Formula & Space group & System & Functional & Result \\
\hline
Li2Bi2O2SSe & P4mm & - & rVV10 & formation energy -1.22 eV/atom \\
CaRh2Sn & Fm-3m & (210) facet & r2SCAN meta-GGA & work function 3.21 eV \\
NbV2W & P4/mmm & - & r2SCAN meta-GGA & formation energy -0.01 eV/atom \\
SrLaTe2 & P-3m1 & - & r2SCAN+rVV10 & states at the Fermi level 0.39 per eV per atom \\